r²SCAN with spin–orbit coupling predicts that Au6 Mn1 Pt1 in C2/m, #12 has a spin magnetization of 0.38 T.
r²SCAN with spin–orbit coupling gives Al4 Co5 Si1 in P4/mmm, #123 a spin magnetization of 0.18 T.
r²SCAN with spin–orbit coupling gives Ca1 Mg3 Ni8 in R3m, #160 a spin magnetization of 0.18 T.
r²SCAN with spin–orbit coupling gives Ir2 Mn1 Ti1 in Fm-3m, #225 a spin magnetization of 1.00 T.
r²SCAN with spin–orbit coupling predicts that Fe8 Ga1 Nb3 in P3m1, #156 has a spin magnetization of 1.18 T.
r²SCAN with spin–orbit coupling predicts that Al1 Mn1 Ni1 Pd1 in I-4m2, #119 has a spin magnetization of 1.02 T.
r²SCAN with spin–orbit coupling predicts that TiVCo2 in P4/mmm has a spin magnetization of 0.70 T.
r²SCAN with spin–orbit coupling predicts that VAsO4 in P21/c has a spin magnetization of 0.34 T.
r²SCAN with spin–orbit coupling gives Co3Ir5 in C2/c a spin magnetization of 0.84 T.
r²SCAN with spin–orbit coupling predicts that Fe4 V3 in R-3, #148 has a spin magnetization of 0.61 T.
r²SCAN with spin–orbit coupling predicts that Fe5Pd6Cu in Immm has a spin magnetization of 1.29 T.
r²SCAN with spin–orbit coupling gives Fe4 Pd5 Rh4 in I4/m, #87 a spin magnetization of 1.22 T.
r²SCAN with spin–orbit coupling predicts that Co1 Ni1 in Pmmn, #59 has a spin magnetization of 1.42 T. Experimentally, Co0.5Ni0.5 (alloy, fcc, Fm-3m) has a saturation moment per atom of 1.173 μB (298 K).
r²SCAN with spin–orbit coupling gives NbCo3 in R-3m a spin magnetization of 0.45 T. As measured, NbCo3 (C15, Fd-3m) has a saturation moment per atom of 0.128 μB.
r²SCAN with spin–orbit coupling gives InVF6 in P-31c a spin magnetization of 0.22 T.
r²SCAN with spin–orbit coupling predicts that Fe2 Pd1 Rh1 in P4/mmm, #123 has a spin magnetization of 1.69 T.